DFT results

formula, space group, method, result
Ba2Au4ZnGaIn2, C222, DFT (PBEsol), volume 24 Å³ per atom
WRu2Co, R-3m, PET-OMat-S (machine-learned potential), frequency of the lowest Γ-point optical mode (negative values denote imaginary frequencies) 82.22 cm^-1